Simulation summary

crystal  space group  theory  result  experiment
NaCl-type tin(II) sulfide  -  r²SCAN  bandgap calculated with spin–orbit coupling (SOC) 0.15 eV  SnS (Pnma): band gap = 1.09 eV (300 K, indirect)
HgTlPbAs  P3m1  HSE06  bandgap calculated with spin–orbit coupling (SOC) 0.00 eV  -
Zr2Pd4Pt3  C2/m  r²SCAN  bandgap calculated with spin–orbit coupling (SOC) 0.00 eV  -
ScAuIn2  I4/mmm  r²SCAN  bandgap calculated with spin–orbit coupling (SOC) 0.00 eV  -
Hf3NiCu2Zn3  P-62m  r²SCAN  bandgap calculated with spin–orbit coupling (SOC) 0.00 eV  -
WPt2Ag  P4/mmm  r²SCAN  bandgap calculated with spin–orbit coupling (SOC) 0.00 eV  -
Mn2Pd2Au3  C2/m  r²SCAN  bandgap calculated with spin–orbit coupling (SOC) 0.00 eV  -
Sc9HfIn2  P4/mmm  r²SCAN  bandgap calculated with spin–orbit coupling (SOC) 0.00 eV  -
Zn8In8SbP7S8  P1  HSE06  bandgap calculated with spin–orbit coupling (SOC) 1.32 eV; density ρ 4.47 g/cm³; energy above the lowest-energy combination of other phases 88 meV/atom  -
Y8Te4SeS3  R-3m  HSE06  bandgap calculated with spin–orbit coupling (SOC) 0.00 eV  -
Ba3Cu2Sb4  C2/m  r2SCAN+rVV10  bandgap calculated with spin–orbit coupling (SOC) 0.12 eV  -
CoPtBe2  Fm-3m  r²SCAN  bandgap calculated with spin–orbit coupling (SOC) 0.00 eV  -